Computed values

We ran r2SCAN+rVV10 on Rb2ZrIBr5 (#107) and found that its electric field gradient (EFG) Vzz at rubidium nuclei is -0.97 ×10²¹ V/m², its EFG asymmetry parameter η at the Rb site is 0.06, its abs(CQ) for Rb is 3.12 MHz, its max. NQR freq. (Rb) is 1.56 MHz, its electric field gradient (EFG) Vzz at zirconium nuclei is 2.50 ×10²¹ V/m² and its EFG asymmetry parameter η at the Zr site is 0.00.
We ran r2SCAN on LaWN3 (Ama2) and found that its effective mass of holes in the a direction is 0.53 m_0, its hole effective mass along the c axis is 2.2 m_0 and its hole effective mass along the b axis is 4.4 m_0.
We ran r2SCAN on Ca2RhPd3Ga4 (#115) and found that its ratio of absorption cross-section to particle volume for a small sphere suspended in water at wavelengths of 400 to 700 nm is 28 μm²/μm³ and its ratio of absorption cross-section to particle volume for a small sphere suspended in water at wavelengths of 700 to 1350 nm is 4.1 μm²/μm³.
We ran r2SCAN on BaYCuSe3 (#63) ((001) biaxial strain, ε = -2%) and found that its lattice parameter along the a axis is 4.085 Å, its lattice parameter b is 13.74 Å, its lattice parameter c is 10.76 Å, its calculated density is 5.791 g/cc, its avg. NN distance rNN is 2.648 Å and its shortest bond length from Se to its first coordination sphere is 2.455 Å.